{"formula": "InMoO4", "sg": "C2/c, No. 15", "xc": "r²SCAN+U", "average spin moment per Mo atom including induced moments [μ_B]": 1}
{"formula": "BaCu2O4Sr", "sg": "P4/mmm, No. 123", "xc": "r²SCAN+U", "minimum Cu–O interatomic distance [Å]": 1.98, "minimum Sr–O interatomic distance [Å]": 2.60, "minimum Ba–O interatomic distance [Å]": 2.76}
{"formula": "(10-11) AlB2-type B2Nb surface", "case": "outermost layer B, subsurface Nb", "xc": "r²SCAN", "perpendicular relaxation of the outermost boron atoms away from the slab's central plane [Å]": -0.06}
{"formula": "Ca2Au7Zn", "sg": "P-4m2", "xc": "r²SCAN", "Zn quadrupolar coupling magnitude [MHz]": 4.30, "highest Zn NQR frequency [MHz]": 1.29}
{"formula": "HfRu3Sc2", "sg": "P4/mmm, No. 123", "xc": "r²SCAN", "Vzz at the Sc nucleus [×10²¹ V/m²]": -0.04, "η of the EFG at Sc": 0.00, "Sc quadrupolar coupling magnitude [MHz]": 0.232, "highest Sc NQR frequency [MHz]": 0.050, "Vzz at the Hf nucleus [×10²¹ V/m²]": 0.98, "η of the EFG at Hf": 0.00}
{"formula": "Cr(110)/tetragonal zirconia-structured HfO2(101) interface", "xc": "r²SCAN+rVV10", "remark": "this method failed a lab check: a work of adhesion's change between two substrates", "work of separation (WoS) [J/m^2]": 2.03, "W_adh (upper limit 2 × metal surface energy) [J/m^2]": 2.03, "equilibrium contact angle [degrees]": 111}
{"formula": "Cu2Ga2Zr", "sg": "I4/mmm, No. 139", "xc": "r²SCAN", "bulk modulus B [GPa]": 131}
{"formula": "interface between Ag and β-Ga2O3(010)", "xc": "r²SCAN with HSE06 band edges", "remark": "this method failed its lab check", "φBn [eV]": 1.39, "φBp [eV]": 2.80}
{"formula": "SrAl2S4", "sg": "Fddd", "case": "Eu on Sr's site, site 8a at 0.12 0.12 0.12, in the growth that favours it most", "xc": "r²SCAN with HSE06 band edges", "defect formation energy with EF halfway between the VBM and CBM [eV]": -0.08}
{"formula": "Ca3P2Pd", "sg": "Pnma, No. 62", "xc": "r²SCAN", "electron DOS mass mde [m₀]": 2.0, "NC (300 K) [cm⁻³]": 7.3e+19, "energy offset of the second conduction band from the first [eV]": 0.00, "hole mass [m₀]": 0.55, "density of states effective mass of holes [m₀]": 2.1, "effective DOS Nv (T = 300 K) [cm⁻³]": 7.7e+19}
{"formula": "Li3NbO4", "sg": "P2/c", "case": "Cl on O's site, site 4g at 0.26 0.14 0.02", "xc": "r²SCAN with HSE06 band edges", "remark": "further charges may be stable", "ε(+1/0) − Ev [eV]": 4.04, "Ec − ε(+1/0) [eV]": 1.43}
{"formula": "MnO6Pb2Re", "sg": "I4mm, No. 107", "xc": "HSE", "max abs(m) in Mn atomic spheres [μ_B]": 4.04, "max abs(m) in Re atomic spheres [μ_B]": 0.35}
{"formula": "NiRbS3U", "sg": "Cmcm, No. 63", "xc": "r²SCAN", "magnetic moment per atom [μB/atom]": 0.2}
{"formula": "AlAuNi2", "sg": "P4/mmm, No. 123", "xc": "r²SCAN", "ε1 at 633 nm": -8.9, "optical dielectric constant (imaginary part, 633 nm)": 22}
{"formula": "CoFeNi4S8", "sg": "F-43m, No. 216", "xc": "r²SCAN + spin-orbit coupling", "spin magnetization [T]": 0.13}
{"formula": "C16H18FN", "sg": "C2, No. 5", "xc": "r²SCAN+rVV10", "mean atomic volume [Å³/atom]": 9}